Simulation summary

We ran r2SCAN meta-GGA on NiAl₈ (#139) and found that its position of the reflectivity dip is 450 nm and its minimum reflectance of the dip is 75 %.
When La₂IrPd₃Sn₄ (#115) is calculated with r2SCAN meta-GGA, the position of the reflectivity dip is 440 nm and the minimum reflectance of the dip is 36 %.
We ran r2SCAN+rVV10 on CuPt-ordered InSb₀.₅As₀.₅ and found that its position of the reflectivity dip is 490 nm and its minimum reflectance of the dip is 36 %.
We ran r2SCAN meta-GGA on Ce₃YN₄ (#65) and found that its position of the reflectivity dip is 440 nm and its minimum reflectance of the dip is 24 %.
When Li₃CdGa (#11) is calculated with r2SCAN meta-GGA, the position of the reflectivity dip is 480 nm and the minimum reflectance of the dip is 46 %.
When NbNiRuZn (#216) is calculated with r2SCAN meta-GGA, the position of the reflectivity dip is 480 nm and the minimum reflectance of the dip is 54 %.
When Fe₆ZnInN₂ (#166) is calculated with r2SCAN meta-GGA, the position of the reflectivity dip is 400 nm and the minimum reflectance of the dip is 42 %.
When LaCuON (#129) is calculated with r2SCAN meta-GGA, the position of the reflectivity dip is 610 nm and the minimum reflectance of the dip is 18 %.